Within DFT-r2SCAN, tetragonal intermetallic Ag2CuAuGa8 (space group #139) is found to have a unit-cell volume of 439.0 Å³, a number of atoms in the cell of 24 and a volume per atom of 18.29 Å³.
Within SevenNet-l3i5 (machine-learned potential), hcp vanadium is found to have a conventional cell volume (2 atoms) of 27.76 Å³.